compound; space group; case; experiment; method; remark; result
Mg6InGa2 intermetallic; Immm; -; -; r²SCAN; -; "Drude plasma frequency 4.88 eV; rms Fermi velocity ⟨v_F²⟩^(1/2) 7.36 ×10⁵ m/s; ρ0 × λ 16.2 ×10⁻¹⁶ Ω m²; lowest free-carrier plasma energy 4.64 eV; maximum plasma frequency 5.26 eV; resistivity × MFP along the best axis 13.9 ×10⁻¹⁶ Ω m²"
iron silicide FeSi2; Cmce; valence-band holes; -; r2SCAN + spin-orbit coupling; The undoped crystal's own electrons and holes change the coefficient by 10 μV/K or more up to 10¹⁹ per cm³ at 900 K, and the second set's often at heavier doping and lower temperature too. Those values hang on the gap, and on giving electrons and holes the same relaxation time. HSE06 gives these bands a gap of 1.60 eV; "peak relaxation-time-normalized power factor at 300 K 10 ×10¹⁰ W/(m K² s); peak relaxation-time-normalized power factor at 600 K 22 ×10¹⁰ W/(m K² s); peak relaxation-time-normalized power factor at 900 K 28 ×10¹⁰ W/(m K² s)"
nickel copper germanide Ni6CuGe; P-6m2; +3% uniaxial strain along [1-100]; -; PBEsol; -; mean ε_trans -0.961 %
WMnCuO5F; Pna21; -; -; r2SCAN+U; -; energy of the lowest non-altermagnetic order relative to the lowest altermagnetic order -7.4 meV per magnetic atom
hexagonal beryllium oxide (10-10)/cubic cesium fluoride (100) stack; -; -; -; r2SCAN+rVV10 with HSE06 band edges; -; "valence band offset (BeO relative to CsF) 1.23 eV; conduction band offset (BeO relative to CsF) 3.47 eV"
bilayer with phosphorene on top of cadmium iodide; -; -; -; r2SCAN+rVV10 with HSE06 band edges; this method failed a lab check: barrier for holes; valence band offset (CdI2 relative to phosphorene) -1.277 eV
molybdenum iridium silicide Mo2IrSi3; P4/mmm; +3% biaxial strain in the (110) plane, other dimensions held; -; HSE03; -; lowest Γ-point phonon frequency excluding acoustic modes (imaginary reported as negative) -30.96 cm^-1
CuGeSbTe; R3m; -; -; HSE06; -; lowest Γ-point phonon frequency excluding acoustic modes (imaginary reported as negative) 42.67 cm^-1
RaCu2ThS4; C2/m; -; -; HSE06; -; "computed minimum direct band gap 2.09 eV; computed band gap with SOC 1.85 eV"
iridium vanadium oxide IrVO4; C2/m; temperature: 300, grain: 50; -; r2SCAN+U; -; "lattice thermal conductivity along the most conductive direction at 300 K (BTE, r2SCAN+U) 16.25 W/m-K; average lattice thermal conductivity of the isotopically pure crystal at 300 K (BTE, r2SCAN+U) 12.84 W/m-K; 4-phonon to total scattering rate ratio τ_4ph⁻¹/τ_tot⁻¹ for heat-carrying modes (phonon BTE, r2SCAN+U, 300 K) 11.3 %; Λ50 (r2SCAN+U phonon BTE, 300 K) 122.1 nm; lattice thermal conductivity along the a axis at 300 K from the Boltzmann transport equation with r2SCAN+U 13.76 W/m-K; κ_lat,b (300 K, BTE, r²SCAN+U) 11.88 W/m-K"
manganese aluminum fluoride MnAlF5; Cmcm; -; MnAlF5 (Ama2): density 3.52 g/cm³ (pycnometry); r2SCAN+U; -; "modulus of elasticity in shear 41.4 GPa; Young's modulus 109 GPa; Poisson's ratio 0.31; density 3.47 g/cc; bulk modulus (K) 93.4 GPa; universal anisotropy factor AU 1.2"
rhombohedral GeTe; -; temperature: 600, bands: hse06, carriers: electrons, doping: 19; -; strained cells' levels (r2SCAN, without spin-orbit coupling); -; electron DP constant 2.5 eV
cadmium telluride CdTe; -; -2% biaxial strain in the (110) plane; -; PET-OMAD-S+D3(BJ) (machine-learned potential); -; "energy relative to the unstrained structure 5.358 meV atom⁻¹; mean in-plane normal stress in the tension-positive convention -1.315 GPa"
C9H10F6O5; P21; -; -; r²SCAN; -; r2SCAN band gap without spin-orbit coupling 5.25 eV
SrTl2 intermetallic; P63/mmc; -; -; r²SCAN; -; "real relative permittivity (n² − k²) at 633 nm -10; ε″(633 nm) 34"
Ti4CO5; C2/m; -; -; r2SCAN+U; -; enthalpy of formation -2.6 eV/atom